At the HSE06 level, B on Ga's site next to Zn on Ga's site in wurtzite GaN (P63mc) shows a binding energy (positive if they attract) (Fermi level at the valence band's top) of 0.27 eV, a binding energy (positive if they attract) (Fermi level at mid-gap) of 0.11 eV, a binding energy (positive if they attract) (Fermi level at the conduction band's bottom) of 0.11 eV and a binding energy (positive if they attract) (between neutral defects) of 0.32 eV. According to r2SCAN, YIr on Si(111) has an interface energy of -0.52 J/m². According to r2SCAN+U, Na2Mn(SO4)2·4H2O (P21/c) has a gap slope with pressure of -5.9 meV/GPa, a calculated gap slope with log volume of 0.22 eV, a calculated least direct gap slope with log volume of 0.22 eV, a log moment slope with log volume of 0.00 and a hydrostatic bulk modulus of 36.6 GPa. At the r2SCAN+rVV10 level, monoclinic BaBiAuTe3 (P2_1/m, No. 11) shows a volume of 33.9 Å³ per atom.